* Ca4Pd4Si3 in C2/c: r2SCAN meta-GGA cell volume per atom 19.9 Å³/atom
* Na6CdGe2 in C2/m, neutral Na-on-Cd antisite defect, 36-atom host supercell, chemical potentials taken from the elemental phases: r2SCAN meta-GGA formation energy E_f 0.90 eV
* largely disordered Ba on amorphous Al2O3 with 4.5 O/nm² between them: r2SCAN with HSE06 band edges (remark: a learned potential made the glass; doubtful) p-type SBH 5.376 eV
* IrPt3B2 in C2/m: r2SCAN meta-GGA N(EF) 0.32 per eV per atom
* B2Al2AsSb3 in Fmm2: DFT (PBEsol) DOS within ~0.2 eV of EF 0.027 states/eV per atom
* SiP2O7 in P63/m, Al at the Si position: HSE06 hybrid DFT (remark: further charges may be stable) (−1/0) charge transition level above the VBM 0.84 eV, (−1/0) charge transition level below the CBM 7.35 eV
* Ag3MnO4 in C2/c: r2SCAN + spin-orbit coupling net spin magnetization 0.20 T
* LiNbFeSn in F-43m: r2SCAN shifted to the HSE06 gap refractive index in the long-wavelength limit 4.88, high-frequency dielectric constant ε∞ 23.8, index of refraction at 589 nm 6.63, E_onset (direct absorption, α = 1/μm) 1.77 eV, calculated absorption onset energy minus bandgap 0.60 eV, E_onset (direct absorption, α = 10/μm) 1.84 eV